Computed values

Within DFT (r2SCAN), TlCu6O8Br (space group Fm-3m) is found to have a V_zz(Br) of 1.08 ×10²¹ V/m², a Br quadrupolar asymmetry parameter η_Q of 0.93, a modulus of the bromine nuclear quadrupole coupling e²Qq/h of 8.07 MHz, a Br NQR frequency ν_NQR (highest line) of 4.57 MHz, a V_zz(O) of -8.49 ×10²¹ V/m² and an O quadrupolar asymmetry parameter η_Q of 0.07. Within hybrid DFT (HSE06), InSn2Bi (space group I4/mmm) is found to have a theoretical band-gap energy of 0.00 eV.